Computed values

* B$_5$P$_2$AsSb$_2$ (space group P1), P1 order with 67% unlike pairs: HSE06 hybrid DFT energy relative to the C2 ordering 0.803 meV/atom